Al1 Nb2 Ru6 Ti3 in C2/m, no. 12 by r²SCAN → conventional cell volume (24 atoms) 352.9 Å³
ilmenite cobalt titanate by MS2 → cell volume (hexagonal axes) 306.0 Å³, number of atoms in the cell 30, volume per atom 10.20 Å³
Cu1 Ru1 Sr2 Zn6 in C2/m, no. 12 by BEEF-vdW → cell volume V 441.7 Å³, number of atoms in the cell 20, volume per atom 22.08 Å³
zinc blende gallium phosphide by PBEsol+D3(BJ) → cell volume (Z = 4) 156.8 Å³
Ge1 Ti1 W1 in P-62m, no. 189 by GGA-PBEsol → unit-cell volume (Z = 3) 138.6 Å³
Co8 Ir1 Rh5 in C2, no. 5 by MACE-MPA-0 (machine-learned potential) → unit cell volume 354.0 Å³, number of formula units Z 2, volume per atom 12.64 Å³
wurtz-stannite Cu2CdSiS4 by MS2 → unit cell volume (Z = 2) 304.8 Å³
B2 Co1 Mo2 in Immm, no. 71 by r²SCAN → volume of the conventional unit cell 101.3 Å³, number of formula units Z 2
Ga1 In1 Na2 Te4 in I-4, no. 82 by r²SCAN+rVV10 → volume of the unit cell 560.5 Å³, number of formula units Z 2
Li3 Pt1 Si1 in R3m, no. 160 by r²SCAN → volume of the unit cell (hexagonal axes, Z = 3) 206.2 Å³
magnesium orthovanadate in Cmce, no. 64 by r²SCAN → cell volume V (52 atoms) 569.4 Å³
tantalum in Fm-3m, no. 225 by PET-OMat-S (machine-learned potential) → conventional cell volume (4 atoms) 75.61 Å³
Ag2 Ga3 Sr1 in Cmcm, no. 63 by r²SCAN → volume of the unit cell 502.8 Å³, number of formula units Z 4, volume per atom 20.95 Å³
Cd1 Hg2 Mg1 Te4 in R3m, no. 160 by HSE → cell volume (hexagonal axes, 24 atoms) 838.6 Å³
Ca1 Rb1 Sb1 in P4/nmm, no. 129 by GGA-PBEsol → unit cell volume (6 atoms) 237.8 Å³, volume per atom 39.64 Å³
As1 In2 S3 Sc1 in Cm, no. 8 by SCAN+rVV10 → cell volume (14 atoms) 387.8 Å³